Q: What does r2SCAN+rVV10 with HSE06 band edges give for a substitutional As impurity at the Te site (AsTe) in InSiTe3 (C2/m, no. 12) (8j position, fractional coordinates 0.24, 0.17, 0.74, at the defect's most favourable allowed chemical potentials)?
A: The formation energy with Fermi level in mid gap is 0.85 eV.

Q: What does r2SCAN with HSE06 band edges give for Pr on Zn's site in ZnTi(BO3)2 (P21/c) (in the growth that favours it most) (remark: further charges may be stable)?
A: The formation energy with Fermi level in mid gap is 0.17 eV.

Task: estimate the r2SCAN+rVV10 with HSE06 band edges result for Fe on Ge's site in Cs2RbGe2Br7 (C2/m) (in equilibrium with the phases into which the crystal would decompose).
Answer: formation energy with Fermi level in mid gap 0.14 eV

Q: What does r2SCAN with HSE06 band edges give for a native Bi interstitial (Bi_i) in Bi2O3 (bismuth oxide) (P2_1/c, no. 14) (in the growth environment that most promotes this defect) (remark: further charges may be stable)?
A: The formation energy with Fermi level in mid gap is 2.60 eV.

Task: estimate the r2SCAN with HSE06 band edges result for a substitutional Si impurity at the P site (SiP) in α-FeP4 (Wyckoff position 4e (0.49, 0.22, 0.97), at the chemical potential limit most favorable to the defect).
Answer: formation energy with Fermi level in mid gap 0.42 eV

Task: estimate the r2SCAN+rVV10 with HSE06 band edges result for antisite Cd on the Mg sublattice (CdMg) in ordered Mg0.25Cd0.75Te (Amm2, no. 38) (in the growth environment that most promotes this defect).
Answer: formation energy with Fermi level in mid gap -0.01 eV

Task: estimate the r2SCAN with HSE06 band edges result for a substitutional S impurity at the N site (SN) in wurtzite BN (in the growth environment that most promotes this defect).
Answer: formation energy with Fermi level in mid gap 4.99 eV

Q: What does r2SCAN with HSE06 band edges give for a substitutional K impurity at the Ba site (KBa) in Ga2BaGe2O8 (P2_1/c, no. 14) (in the growth environment that most promotes this defect) (remark: further charges may be stable)?
A: The formation energy with Fermi level in mid gap is 0.94 eV.

Q: What does r2SCAN with HSE06 band edges give for a H interstitial defect (H_i) in Bi2BaB4O10 (P2_1/c, no. 14) (in the growth environment that most promotes this defect)?
A: The formation energy with Fermi level in mid gap is 1.00 eV.

Task: estimate the r2SCAN with HSE06 band edges result for a substitutional K impurity at the Ba site (KBa) in pabstite (SnBaSi3O9) (in the growth environment that most promotes this defect) (remark: further charges may be stable).
Answer: formation energy with Fermi level in mid gap 0.27 eV

Task: estimate the r2SCAN+rVV10 with HSE06 band edges result for a H vacancy defect (VH) in C7H6N4Zn (C2/c, no. 15) (8f site at (0.01, 0.24, 0.88), in equilibrium with the host's decomposition products).
Answer: formation energy with Fermi level in mid gap 1.38 eV

Task: estimate the r2SCAN with HSE06 band edges result for a substitutional Sb impurity at the Sn site (SbSn) in Ag2BeSnS4 (silver beryllium tin sulfide) (I-4, no. 82) (in the growth environment that most promotes this defect).
Answer: formation energy with Fermi level in mid gap 0.84 eV

Q: What does r2SCAN with HSE06 band edges give for a Ga vacancy defect (VGa) in CaGa2As2 (calcium gallium arsenide) (P6_3/mmc, no. 194) (in the growth environment that most promotes this defect) (remark: further charges may be stable)?
A: The formation energy with Fermi level in mid gap is 0.79 eV.

Q: What does r2SCAN with HSE06 band edges give for an In vacancy defect (VIn) in AgZn3InS5 (silver zinc indium sulfide) (P1, no. 1) (Wyckoff site 1a, (x, y, z) = (0.5, 0.74, 0.2), atomic chemical potentials minimizing the defect formation energy) (remark: further charges may be stable)?
A: The formation energy with Fermi level in mid gap is 2.20 eV.

Q: What does r2SCAN with HSE06 band edges give for a substitutional F impurity at the O site (FO) in yavapaiite-type BaGeP2O8 (C2/m, no. 12) (4i site at (0.32, 0, 0.88), under the growth conditions most favorable for the defect)?
A: The formation energy with Fermi level in mid gap is 0.64 eV.

Task: estimate the r2SCAN with HSE06 band edges result for N on O's site in BaZnO2 (P3121) (in the growth that favours it most).
Answer: formation energy with Fermi level in mid gap 2.54 eV

Task: estimate the r2SCAN with HSE06 band edges result for a substitutional F impurity at the O site (FO) in β-Cs2SO4 (4c position, (x, y, z) = (0.44, 0.25, 0.59), growth chemical potentials minimizing the defect's E_form).
Answer: formation energy with Fermi level in mid gap 0.98 eV

Task: estimate the r2SCAN with HSE06 band edges result for antisite Ga on the Sr sublattice (GaSr) in SrGaTaO5 (strontium gallium tantalum oxide) (C2/c, no. 15) (in the growth environment that most promotes this defect).
Answer: formation energy with Fermi level in mid gap 1.50 eV

Task: estimate the r2SCAN with HSE06 band edges result for antisite Ag on the Na sublattice (AgNa) in Na3AgO2 (sodium silver oxide) (Ibam, no. 72) (Wyckoff site 4a, (x, y, z) = (0, 0, 0.25), atomic chemical potentials minimizing the defect formation energy).
Answer: formation energy with Fermi level in mid gap 0.67 eV

Task: estimate the r2SCAN with HSE06 band edges result for Al vacancy in AlN (P42/mnm) (in the growth that favours it most).
Answer: formation energy with Fermi level in mid gap 6.69 eV

Task: estimate the r2SCAN with HSE06 band edges result for Zr on Ti's site in tetragonal BaTiO3 (P4mm) (in the growth that favours it most) (remark: By its imaginary polar vibration the perfect crystal would distort at 0 K, and these numbers are for the undistorted form).
Answer: formation energy with Fermi level in mid gap 0.07 eV

Task: estimate the r2SCAN with HSE06 band edges result for a H interstitial defect (H_i) in Na2Sb4O7 (C2/c, no. 15) (in the growth environment that most promotes this defect) (remark: further charges may be stable).
Answer: formation energy with Fermi level in mid gap 1.05 eV

Q: What does r2SCAN+rVV10 with HSE06 band edges give for Re on Mo's site in 2H-MoSeS (P63mc) (in the growth that favours it most)?
A: The formation energy with Fermi level in mid gap is 0.73 eV.

Task: estimate the r2SCAN with HSE06 band edges result for a substitutional I impurity at the Se site (ISe) in ferroselite (FeSe2) (in the growth environment that most promotes this defect).
Answer: formation energy with Fermi level in mid gap 2.95 eV

Task: estimate the r2SCAN with HSE06 band edges result for a native S interstitial (S_i) in Mg2CdS3 (magnesium cadmium sulfide) (Fdd2, no. 43) (in the growth environment that most promotes this defect).
Answer: formation energy with Fermi level in mid gap 1.41 eV

Q: What does r2SCAN+rVV10 with HSE06 band edges give for a Se vacancy defect (VSe) in rock-salt CaSe (in the growth environment that most promotes this defect) (remark: further charges may be stable)?
A: The formation energy with Fermi level in mid gap is -0.29 eV.

Q: What does r2SCAN with HSE06 band edges give for a substitutional Zr impurity at the Y site (ZrY) in Gd2S3-type Y2O3 (Pnma, no. 62) (4c position, (x, y, z) = (0.26, 0.25, 0.95), growth chemical potentials minimizing the defect's E_form) (remark: further charges may be stable)?
A: The formation energy with Fermi level in mid gap is -1.43 eV.

Task: estimate the r2SCAN with HSE06 band edges result for a S vacancy defect (VS) in Ir2S3 (iridium sulfide) (Pbcn, no. 60) (4c position, (x, y, z) = (0, 0.55, 0.25), growth chemical potentials minimizing the defect's E_form).
Answer: formation energy with Fermi level in mid gap 2.28 eV

Task: estimate the r2SCAN with HSE06 band edges result for a substitutional Al impurity at the Zr site (AlZr) in ZrO2 (zirconium oxide) (P4_2/nmc, no. 137) (in the growth environment that most promotes this defect).
Answer: formation energy with Fermi level in mid gap 0.76 eV

Task: estimate the r2SCAN with HSE06 band edges result for a substitutional Hf impurity at the Zn site (HfZn) in sphalerite ZnSe (in the growth environment that most promotes this defect) (remark: further charges may be stable).
Answer: formation energy with Fermi level in mid gap 1.32 eV

Task: estimate the r2SCAN with HSE06 band edges result for a substitutional Cl impurity at the S site (ClS) in SrB2S4 (P2_1/c, no. 14) (Wyckoff position 4e (0.27, 0.01, 0.86), at the chemical potential limit most favorable to the defect) (remark: further charges may be stable).
Answer: formation energy with Fermi level in mid gap 1.51 eV

Q: What does r2SCAN with HSE06 band edges give for Ni on Zn's site in Zn3BeS4 (I-42m) (site 2a at 0 0 0, in the growth that favours it most)?
A: The formation energy with Fermi level in mid gap is 0.40 eV.